compound & symmetry & system & theory & remark & result \\
\hline
BaAu$_{2}$SnSeS$_{3}$ & P1, triclinic & - & r2SCAN+rVV10 & without LO-TO splitting & ω$_{max}$(Γ) 337 cm⁻¹ \\
Bi$_{3}$In$_{4}$S$_{10}$ & P$\bar{1}$, triclinic & point defect H$_\text{i}$ & r2SCAN with HSE06 band edges & - & ε(1+/1−) − E$_{v}$ 1.31 eV; E$_{c}$ − ε(1+/1−) 0.27 eV \\
K$_{2}$SiO$_{2}$(NH$_{2}$)$_{2}$ & P2$_{1}$/c, monoclinic & electrons & r2SCAN with spin–orbit coupling & - & thermoelectric power (TEP) at 300 K with doping of 1e+18 per cubic centimetre -399 μV/K; thermoelectric power (TEP) at 300 K with doping of 1e+19 per cubic centimetre -209 μV/K; thermoelectric power (TEP) at 300 K with doping of 1e+20 per cubic centimetre -66 μV/K \\
Zr$_{5}$RuRh$_{2}$ & Pbam, orthorhombic & - & r²SCAN & - & average net Bader charge per Zr atom 1.12 e; average net Bader charge per Ru atom -1.81 e; average net Bader charge per Rh atom -1.89 e \\
Ca2NiIr3 & R-3m & - & r²SCAN & - & saturation magnetization 0.067 T; DOS spin polarization at E$_{F}$ 3 % \\
Sr6ZnTc2O12 & C2/m & - & r²SCAN & - & average atomic basin volume of strontium from Bader analysis 16.5 Å3; average atomic basin volume of zinc from Bader analysis 8.1 Å3; average atomic basin volume of technetium from Bader analysis 9.3 Å3; average atomic basin volume of oxygen from Bader analysis 13.8 Å3 \\
C5H11IN2OS & P-1 & - & r2SCAN+rVV10 & - & ΔH$_{f}$ -0.28 eV/atom \\
Y3RhPd2Sn3 & P-62m & - & r²SCAN & - & resistivity–mean free path product along the worst axis 45.6 ×10⁻¹⁶ Ω m² \\
sodium(110) on top of bixbyite-structured scandium oxide (110) & - & - & r2SCAN+rVV10 with HSE06 band edges & - & electron barrier height 1.26 eV \\
Ca$_{5}$Pt$_{3}$ & I4/mcm, tetragonal & - & r²SCAN & - & unscreened Drude plasma energy 2.66 eV; minimum principal-axis bare plasma energy ħω_p,min 2.52 eV; energy of the lowest-lying plasmon 8.09 eV; negative of the ratio of the real to the imaginary part of the permittivity at 633 nm 0.56; solar absorptivity of the opaque material 45 %; luminous transmittance of a 10 nm thick film 41 % \\
Rh$_{9}$BiP$_{5}$ & P1, triclinic & dopants close together & HSE06 & - & electronic DOS in a window of about ±0.4 eV centered on the Fermi energy 0.289 states/eV per atom \\
indium(I) bromide & Cmcm, orthorhombic & - & PBEsol & of the electrons alone, at long wavelengths & refr. index 2.98; refractive index anisotropy (Δn) 0.437 \\
CaFe2SiC & Cmcm & - & r²SCAN & - & V$_{zz}$ at the Si nucleus 2.96 ×10²¹ V/m²; silicon electric field gradient (EFG) asymmetry parameter 0.56; V$_{zz}$ at the C nucleus -2.87 ×10²¹ V/m²; carbon electric field gradient (EFG) asymmetry parameter 0.25 \\
Hf$_{2}$NbSe$_{2}$Te$_{4}$ & P3m1, trigonal & uniaxial [11$\bar{2}$0] strain of +1.5%, laterally clamped & rVV10 & - & lowest zone-center optical phonon frequency (negative if imaginary) 17.51 cm⁻¹ \\
InSbSe & Cm, monoclinic & holes & r2SCAN with spin–orbit coupling & - & highest power factor normalised by the relaxation time at 300 K 7.6 ×10¹⁰ W/(m K² s); highest power factor normalised by the relaxation time at 600 K 18 ×10¹⁰ W/(m K² s); highest power factor normalised by the relaxation time at 900 K 28 ×10¹⁰ W/(m K² s) \\
P63/mmc Mo2GaC(0001) on P-3m1 CaZn2As2(0001) & - & - & r2SCAN+rVV10 & - & closest atomic contact across the interface 2.56 angstrom; interface dipole potential 0.855 eV \\
C$_{16}$H$_{10}$ZnN$_{4}$O$_{2}$ & P$\bar{1}$, triclinic & at 2 gigapascals & PBE0 & - & computed energy gap 4.01 eV \\
MgPdAu$_{2}$ & P4/mmm, tetragonal & - & r²SCAN & - & DOS(E$_{F}$) (with SOC) 0.19 per eV per atom \\
NaSr$_{3}$PdO$_{6}$ & R$\bar{3}$c, rhombohedral & - & r²SCAN & - & elastic shear modulus 54.0 GPa; E-modulus 138 GPa; ν 0.28; density 5.29 g/cm^3; bulk modulus −V(∂P/∂V) 103 GPa; universal elastic anisotropy (A$_{U}$) 0.05 \\
Y$_{4}$SnBi$_{3}$ & Pm$\bar{3}$m, cubic & - & r2SCAN+rVV10 & - & 11 component of the elastic stiffness tensor in Voigt notation 144 GPa; 12 component of the elastic stiffness tensor in Voigt notation 18.2 GPa; 44 component of the elastic stiffness tensor in Voigt notation 17.9 GPa \\
Sc$_{5}$AlGaN$_{7}$ & R3m, rhombohedral & - & PBEsol & - & average volume per atom 10.5 Å3/atom \\
zirconium trisulfide & Cmcm, orthorhombic & point defect V$_\text{S}$, 8g site at (0.2, 0.91, 0.25), under growth conditions most favorable to the defect & r2SCAN+rVV10 with HSE06 band edges & - & midgap formation energy 0.28 eV \\
CaCo$_{3}$(CO$_{3}$)$_{4}$ & P1, triclinic & - & r2SCAN+U and HSE06 & signs depend on the cell's orientation & piezoelectric coefficient e11 -0.11 C/m2; piezoelectric coefficient e12 0.02 C/m2; piezoelectric coefficient e13 -0.05 C/m2; piezoelectric coefficient e14 0.00 C/m2; piezoelectric coefficient e15 0.22 C/m2; piezoelectric coefficient e16 -0.24 C/m2 \\
NaZnSeH & R$\bar{3}$m, rhombohedral & - & r2SCAN+SOC & - & ΔH$_{f}$ -0.71 eV/atom \\